First-principles data

At the r2SCAN+rVV10 level, the cesium sodium niobium iodide Cs₂NaNbI₆ (space group Fm3̄m) shows an electron density-of-states effective mass of 3.8 mₑ, an effective conduction band density of states (300 K) of 1.9e+20 per cm³, an energy offset of the next same-spin conduction band of 0.74 eV, a hole effective mass of 4.6 mₑ, a density-of-states mass m_d* for holes of 3.9 mₑ and a N_V (300 K) of 1.9e+20 per cm³.
According to r2SCAN+rVV10, the rubidium yttrium uranium telluride Rb₃Y₂UTe₆ (space group C2/m) has an electron density-of-states effective mass of 0.82 mₑ, an effective conduction band density of states (300 K) of 1.9e+19 per cm³, an energy offset of the next same-spin conduction band of 0.26 eV, an absolute energy difference between the majority- and minority-spin conduction band edges of 0.15 eV, a hole effective mass of 9.2 mₑ and a density-of-states mass m_d* for holes of 6.6 mₑ.
At the r2SCAN+rVV10 level, the barium uranium zirconium sulfide Ba₃UZrS₆ (space group R3̄c) shows an electron density-of-states effective mass of 2.5 mₑ, an effective conduction band density of states (300 K) of 1e+20 per cm³, an energy offset of the next same-spin conduction band of 0.00 eV, an absolute energy difference between the majority- and minority-spin conduction band edges of 0.01 eV, a hole effective mass of 1.0 mₑ and a density-of-states mass m_d* for holes of 3.9 mₑ.
According to r2SCAN+rVV10, RbKGeSe₂S (space group C2/m) has an electron density-of-states effective mass of 0.93 mₑ, an effective conduction band density of states (300 K) of 2.3e+19 per cm³, an energy separation between the two lowest conduction bands of 0.90 eV, a hole effective mass of 1.7 mₑ, a density-of-states mass m_d* for holes of 2.9 mₑ and a N_V (300 K) of 1.3e+20 per cm³.
According to r2SCAN+rVV10, the rubidium thallium niobium chloride Rb₂TlNbCl₆ (space group I4/m) has an electron density-of-states effective mass of 6.6 mₑ, an effective conduction band density of states (300 K) of 4.3e+20 per cm³, an energy offset of the next same-spin conduction band of 0.78 eV, a hole effective mass of 19 mₑ, a density-of-states mass m_d* for holes of 14 mₑ and a N_V (300 K) of 1.3e+21 per cm³.
According to r2SCAN+U, CoScO₃ perovskite has an electron density-of-states effective mass of 4.5 mₑ, an effective conduction band density of states (300 K) of 2.4e+20 per cm³, an energy separation between the two lowest conduction bands of 0.00 eV, a hole effective mass of 4.2 mₑ, a density-of-states mass m_d* for holes of 7.6 mₑ and a N_V (300 K) of 5.3e+20 per cm³.
At the r2SCAN level, the dysprosium copper sulfide DyCu₃S₃ (space group R3̄) shows an electron density-of-states effective mass of 2.0 mₑ, an effective conduction band density of states (300 K) of 6.9e+19 per cm³, an energy separation between the two lowest conduction bands of 0.27 eV, a hole effective mass of 0.66 mₑ, a density-of-states mass m_d* for holes of 1.2 mₑ and a N_V (300 K) of 3.4e+19 per cm³.
According to r2SCAN+U+rVV10, Rb₂VIBr₅ (space group Imm2) has an electron density-of-states effective mass of 1.1 mₑ, an effective conduction band density of states (300 K) of 3e+19 per cm³, an energy offset of the next same-spin conduction band of 0.22 eV, an absolute energy difference between the majority- and minority-spin conduction band edges of 1.00 eV, a hole effective mass of 1.2 mₑ and a density-of-states mass m_d* for holes of 1.5 mₑ.
At the r2SCAN+rVV10 level, C4H10Cl4O2W (space group Cc) shows an electron density-of-states effective mass of 15 mₑ, an effective conduction band density of states (300 K) of 1.4e+21 per cm³, an energy offset of the next same-spin conduction band of 0.00 eV, an absolute energy difference between the majority- and minority-spin conduction band edges of 0.73 eV, a hole effective mass of 47 mₑ and a density-of-states mass m_d* for holes of 12 mₑ.
According to r2SCAN+rVV10, CsNaPo (space group P4/nmm) has an electron density-of-states effective mass of 0.20 mₑ, an effective conduction band density of states (300 K) of 2.3e+18 per cm³, an energy separation between the two lowest conduction bands of 0.69 eV, a hole effective mass of 1.3 mₑ, a density-of-states mass m_d* for holes of 2.3 mₑ and a N_V (300 K) of 8.5e+19 per cm³.
At the r2SCAN level, the magnesium manganese sulfide MgMn₂S₄ (space group Imma) shows an electron density-of-states effective mass of 1.4 mₑ, an effective conduction band density of states (300 K) of 4e+19 per cm³, an energy offset of the next same-spin conduction band of 0.00 eV, a hole effective mass of 1.0 mₑ, a density-of-states mass m_d* for holes of 1.6 mₑ and a N_V (300 K) of 5.2e+19 per cm³.
At the r2SCAN+rVV10 level, SrHgSiS₄ (space group Ama2) shows an electron density-of-states effective mass of 2.7 mₑ, an effective conduction band density of states (300 K) of 1.1e+20 per cm³, an energy separation between the two lowest conduction bands of 0.28 eV, a hole effective mass of 0.69 mₑ, a density-of-states mass m_d* for holes of 0.92 mₑ and a N_V (300 K) of 2.2e+19 per cm³.
At the r2SCAN+rVV10 level, the cesium neodymium thulium selenide Cs₃NdTm₂Se₆ (space group C2/m) shows an electron density-of-states effective mass of 1.2 mₑ, an effective conduction band density of states (300 K) of 3.2e+19 per cm³, an energy separation between the two lowest conduction bands of 0.50 eV, a hole effective mass of 0.78 mₑ, a density-of-states mass m_d* for holes of 1.5 mₑ and a N_V (300 K) of 4.4e+19 per cm³.
At the r2SCAN+rVV10 level, C₂₂H₁₂S₄ (space group C2/c) shows an electron density-of-states effective mass of 2.6 mₑ, an effective conduction band density of states (300 K) of 1.1e+20 per cm³, an energy separation between the two lowest conduction bands of 0.17 eV, a hole effective mass of 9.8 mₑ, a density-of-states mass m_d* for holes of 5.2 mₑ and a N_V (300 K) of 3e+20 per cm³.
According to r2SCAN, AgSbSe₂F₆ (space group C2/c) has an electron density-of-states effective mass of 1.9 mₑ, an effective conduction band density of states (300 K) of 6.6e+19 per cm³, an energy separation between the two lowest conduction bands of 0.09 eV, a hole effective mass of 8.9 mₑ, a density-of-states mass m_d* for holes of 8.7 mₑ and a N_V (300 K) of 6.4e+20 per cm³.
At the r2SCAN+rVV10 level, C₁₂H₈O₁₀P₂W₂ (space group P1̄) shows an electron density-of-states effective mass of 5.5 mₑ, an effective conduction band density of states (300 K) of 3.2e+20 per cm³, an energy separation between the two lowest conduction bands of 0.03 eV, a hole effective mass of 3.7 mₑ, a density-of-states mass m_d* for holes of 5.8 mₑ and a N_V (300 K) of 3.5e+20 per cm³.